With r²SCAN, we obtain for the (0001) surface of Ag3NSeO3 (R3c) (ending in half a plane of Ag over Se, from the bulk band edges) a surface electron affinity (EA) of 4.7 eV.

With r²SCAN, we obtain for Ce4ThN5H4 (I-4, No. 82) a VB1–VB2 splitting in the spin channel of the VBM of 1.35 eV and an energy offset to the valence-band maximum of the other spin channel of 1.38 eV.

With r²SCAN, we obtain for ZnAl5 (Cmmm, No. 65) an average volume per atom of 16 Å3/atom.

Calculations on Ba3Ga2N4 (Pnna, No. 52) with r²SCAN (remark: without LO-TO splitting) yield a top zone-centre optical mode of 610 cm^-1.

With r²SCAN, we obtain for ordered Hf0.5Zr0.5O2 (P4/nbm, No. 125) a mass density of 8.35 g/cm^3.

With r²SCAN, we obtain for V2GeN (P63/mmc) a N 2p electron count per atom (filled states) of 4.1 and a band center ε_2p − E_F of occupied N states of -6.36 eV.

With r²SCAN with HSE06 band edges, we obtain for the point defect O_S in KPt2S3 (R-3m, No. 166) (growth conditions most conducive to defect formation) a formation energy E_f of the defect with charge 0 for a Fermi level at the top of the valence band of 1.76 eV, a formation energy E_f of the defect with charge -1 for a Fermi level at the top of the valence band of 3.84 eV and a formation energy E_f of the defect with charge -2 for a Fermi level at the top of the valence band of 6.10 eV.

With r²SCAN, we obtain for Cu2HgGeSe2S2 (C2, No. 5) (at T = 300 K) an a-axis lattice thermal conductivity of a single 100 nm grain of 0.81 W m⁻¹ K⁻¹, an intragranular κ_lat along the b axis (grain size 100 nm) of 0.90 W m⁻¹ K⁻¹ and a lattice thermal conductivity along the c axis within a single 100 nm grain of 0.98 W m⁻¹ K⁻¹.